At the DFT-r2SCAN level, MnCaO3 (space group R-3c) shows a density of 4.63 g/cm^3, an energy above the convex hull of competing phases of 13 meV per atom and an energy of cohesion of 5.38 eV per atom.
Experimentally, BiFeO3 (R3c) at ambient pressure has an ordered moment of 3.8 μB (for Fe, approximate). At the WC level, rhombohedral BiFeO3 (space group R3c) (at 10 GPa) shows a largest local magnetic moment (spin contribution) of 3.439 Bohr magnetons.
At the PBE, averaged at 300 K level, NaGeP (space group P6_3mc) shows an avg. mh* of 0.47 m₀.
Experimentally, PbTeO3 (plumbotellurite, α, orthorhombic) has a density of 7.2 g/cm³. According to r²SCAN+rVV10, tetragonal PbTeO3 has a density of 7.63 g/cm^3, an energy above the convex hull of competing phases of -13 meV per atom and an energy of cohesion of 4.10 eV per atom.